{"formula": "Tl5Nb2Cl12", "sg": "C2/m", "xc": "r2SCAN+rVV10", "magnetic moment [μB/atom]": 0.0}